Simulation summary

orthorhombic ZnSiN2 in Pna21, N vacancy, site 4a at 0.11 0.15 0.41, in the growth that favours it most by r2SCAN with HSE06 band edges (remark: further charges may be stable) → formation energy with Fermi level at valence band top (charge +3) -1.17 eV, formation energy with Fermi level at valence band top (charge +2) -0.25 eV, formation energy with Fermi level at valence band top (charge +1) 0.62 eV, formation energy with Fermi level at valence band top (charge 0) 4.24 eV, formation energy with Fermi level at valence band top (charge -1) 8.20 eV, formation energy with Fermi level at valence band top (charge -2) 12.86 eV
hexagonal Cr₃FO₁₂Sr₅ in P6₃ by r2SCAN+U → energy of formation -2.8 eV/atom